First-principles data

With r2SCAN, we obtain for HfAl2Ge (space group I4/mmm, No. 139) an imaginary part of the dielectric constant due to interband transitions at 3 eV of 28 and an imaginary part of the dielectric constant due to interband transitions at 5 eV of 11.
Calculations on Y3Ir8Zn (space group R3m, No. 160) with r2SCAN yield an imaginary part of the dielectric constant due to interband transitions at 3 eV of 13 and an imaginary part of the dielectric constant due to interband transitions at 5 eV of 7.9.
Calculations on MgRuBi (space group P4/nmm, No. 129) with r2SCAN yield an imaginary part of the dielectric constant due to interband transitions at 0.5 eV of 6.0, an imaginary part of the dielectric constant due to interband transitions at 0.75 eV of 6.8, an imaginary part of the dielectric constant due to interband transitions at 1 eV of 10, an imaginary part of the dielectric constant due to interband transitions at 1.25 eV of 14, an imaginary part of the dielectric constant due to interband transitions at 1.5 eV of 12 and an imaginary part of the dielectric constant due to interband transitions at 2 eV of 13.
With r2SCAN, we obtain for PtZn5 (space group Cmmm) an imaginary part of the dielectric constant due to interband transitions at 0.5 eV of 75, an imaginary part of the dielectric constant due to interband transitions at 0.75 eV of 47, an imaginary part of the dielectric constant due to interband transitions at 1 eV of 29, an imaginary part of the dielectric constant due to interband transitions at 1.25 eV of 24, an imaginary part of the dielectric constant due to interband transitions at 1.5 eV of 21 and an imaginary part of the dielectric constant due to interband transitions at 2 eV of 23.
With r2SCAN, we obtain for Bi3O5 (space group C2/m, No. 12) an imaginary part of the dielectric constant due to interband transitions at 3 eV of 1.9 and an imaginary part of the dielectric constant due to interband transitions at 5 eV of 5.8.
Calculations on BaLaCu10 (space group Pmmm, No. 47) with r2SCAN yield an imaginary part of the dielectric constant due to interband transitions at 0.5 eV of 105, an imaginary part of the dielectric constant due to interband transitions at 0.75 eV of 64, an imaginary part of the dielectric constant due to interband transitions at 1 eV of 35, an imaginary part of the dielectric constant due to interband transitions at 1.25 eV of 21, an imaginary part of the dielectric constant due to interband transitions at 1.5 eV of 14 and an imaginary part of the dielectric constant due to interband transitions at 2 eV of 9.3.
With r2SCAN, we obtain for Ca4AgAu3 (space group I4/mmm) an imaginary part of the dielectric constant due to interband transitions at 0.5 eV of 16, an imaginary part of the dielectric constant due to interband transitions at 0.75 eV of 4.8, an imaginary part of the dielectric constant due to interband transitions at 1 eV of 3.0, an imaginary part of the dielectric constant due to interband transitions at 1.25 eV of 2.4, an imaginary part of the dielectric constant due to interband transitions at 1.5 eV of 3.6 and an imaginary part of the dielectric constant due to interband transitions at 2 eV of 7.4.
Calculations on SrMgPdZn (space group R3m, No. 160) with r2SCAN yield an imaginary part of the dielectric constant due to interband transitions at 0.5 eV of 60, an imaginary part of the dielectric constant due to interband transitions at 0.75 eV of 40, an imaginary part of the dielectric constant due to interband transitions at 1 eV of 25, an imaginary part of the dielectric constant due to interband transitions at 1.25 eV of 15, an imaginary part of the dielectric constant due to interband transitions at 1.5 eV of 9.7 and an imaginary part of the dielectric constant due to interband transitions at 2 eV of 5.2.
Calculations on ScHfCu6 (space group Pmm2, No. 25) with r2SCAN yield an imaginary part of the dielectric constant due to interband transitions at 3 eV of 13 and an imaginary part of the dielectric constant due to interband transitions at 5 eV of 11.
With r2SCAN, we obtain for La2Ni3AlSi4 (space group P-4m2) an imaginary part of the dielectric constant due to interband transitions at 3 eV of 15 and an imaginary part of the dielectric constant due to interband transitions at 5 eV of 13.
Calculations on RuCuZn2 (space group Fm-3m, No. 225) with r2SCAN yield an imaginary part of the dielectric constant due to interband transitions at 0.5 eV of 33, an imaginary part of the dielectric constant due to interband transitions at 0.75 eV of 44, an imaginary part of the dielectric constant due to interband transitions at 1 eV of 35, an imaginary part of the dielectric constant due to interband transitions at 1.25 eV of 23, an imaginary part of the dielectric constant due to interband transitions at 1.5 eV of 17 and an imaginary part of the dielectric constant due to interband transitions at 2 eV of 14.
Calculations on Zr3NiSb7 (space group Pnma, No. 62) with r2SCAN yield an imaginary part of the dielectric constant due to interband transitions at 0.5 eV of 37, an imaginary part of the dielectric constant due to interband transitions at 0.75 eV of 34, an imaginary part of the dielectric constant due to interband transitions at 1 eV of 33, an imaginary part of the dielectric constant due to interband transitions at 1.25 eV of 33, an imaginary part of the dielectric constant due to interband transitions at 1.5 eV of 28 and an imaginary part of the dielectric constant due to interband transitions at 2 eV of 26.
Calculations on Ca2IrZn6 (space group P-3m1, No. 164) with r2SCAN yield an imaginary part of the dielectric constant due to interband transitions at 3 eV of 11 and an imaginary part of the dielectric constant due to interband transitions at 5 eV of 3.7.
Calculations on Sc2Rh4Pd2B (space group I4/mmm, No. 139) with r2SCAN yield an imaginary part of the dielectric constant due to interband transitions at 3 eV of 20 and an imaginary part of the dielectric constant due to interband transitions at 5 eV of 8.6.
With r2SCAN, we obtain for Na2Li5Sn4 (space group R-3m, No. 166) an imaginary part of the dielectric constant due to interband transitions at 0.5 eV of 12, an imaginary part of the dielectric constant due to interband transitions at 0.75 eV of 15, an imaginary part of the dielectric constant due to interband transitions at 1 eV of 20, an imaginary part of the dielectric constant due to interband transitions at 1.25 eV of 12, an imaginary part of the dielectric constant due to interband transitions at 1.5 eV of 10 and an imaginary part of the dielectric constant due to interband transitions at 2 eV of 12.
Calculations on SrNiIn2 (space group Cmcm, No. 63) with r2SCAN yield an imaginary part of the dielectric constant due to interband transitions at 0.5 eV of 54, an imaginary part of the dielectric constant due to interband transitions at 0.75 eV of 44, an imaginary part of the dielectric constant due to interband transitions at 1 eV of 31, an imaginary part of the dielectric constant due to interband transitions at 1.25 eV of 28, an imaginary part of the dielectric constant due to interband transitions at 1.5 eV of 22 and an imaginary part of the dielectric constant due to interband transitions at 2 eV of 13.